## diniobium nitride in P63/mmc
r2SCAN results
cell volume (6 atoms): 81.47 Å³

## MoN2Ta in Imm2
optB88-vdW results
volume of the unit cell: 85.07 Å³
number of atoms in the cell: 8
volume per atom: 10.63 Å³

## NNb2Ta in Cmmm
PBEsol results
unit-cell volume (8 atoms): 116.6 Å³

## Cs4HgP2 in R-3m
PBEsol results
unit cell volume (hexagonal axes): 906.9 Å³
number of atoms in the cell: 21